Calculated properties

Crystal  Symmetry  Case  Method  Remark  net spin moment [μB/atom]
Fe2Pd3Pt2Ni  Amm2, orthorhombic  -4.5% [010] uniaxial strain  PBEsol+SOC  -  0.9
LiNp2MoO8  Cmmm  -  r²SCAN  -  0.0
Co8Ni  I4/mmm, tetragonal  -  HSE12s  doubtful: it relaxed to a cell whose proportions differ from the given one's by over 8%  2.0
FeCoSi2  P2_1, monoclinic  -  r²SCAN  -  0.3
LiCaAsO4  Cmcm, orthorhombic  -  r²SCAN  -  0.0
V13O16  I-43m, cubic  -  r²SCAN  -  0.0
Cs2NaFeI6  P-3m1  -  HSE  -  0.5
PmBr3  P6_3/mmc, hexagonal  -  r²SCAN+rVV10  4f moments left out  0.0
MgHgNpI6  P312  -  r²SCAN+rVV10  -  0.0
Fe3Ir2  C2/m, monoclinic  -  r²SCAN  -  0.0
CaMg2Ga2N4  Cm, monoclinic  -  HSE  -  0.0
Fe4Sb2O9  Pbam, orthorhombic  -  r²SCAN+U  -  0.0
Nb3WB4  Amm2, orthorhombic  -  r²SCAN  -  0.0
CaFeO2I  C2/m, monoclinic  -  r²SCAN+U  -  0.0
W3Pt6CoCu2  Cmmm, orthorhombic  -  HSE  -  0.2
Ba4TaAs4  P42/nmc  -  r²SCAN+rVV10  -  0.1
VRh3Ge2  Imma, orthorhombic  -  r²SCAN  -  0.0
Mn2Sc2S5  C2/m  -  r²SCAN+rVV10  -  0.0
Co3Pt6NiPd2  P-1, triclinic  -  r²SCAN  -  0.8
ordered Hf0.5Ti0.5Au3  Pmm2, orthorhombic  -  r²SCAN  -  0.0
LaYC2  Pmn2_1, orthorhombic  -  GGA-PBEsol  -  0.0
RbVCl3  P6_3/mmc, hexagonal  -  GGA-PBEsol  not the ground state  0.5
PoSe2  Pbca, orthorhombic  -  HSE06+D3  -  0.0
NiPSe3  C2/m, monoclinic  -  HSE  not the ground state  0.4
MnSnGeO5  P-1  -  r²SCAN+U  -  0.0
Nb3W3Mo3Mn2Fe  Imm2, orthorhombic  -  GGA-PBEsol  -  0.1
LiGdSe2  R-3m, rhombohedral  -  r²SCAN  -  0.0
La4IrAl  F-43m, cubic  -  r²SCAN  -  0.1
K2MnCr2Se6  C2/m  -  r²SCAN+rVV10  -  0.8
Ba6ZnGa2  Immm, orthorhombic  -  r²SCAN  -  0.0
TaCo4Cu  F-43m  -  v2-sregTM  -  0.6
ZrIr4Zn  P4/mmm, tetragonal  -  r²SCAN  -  0.0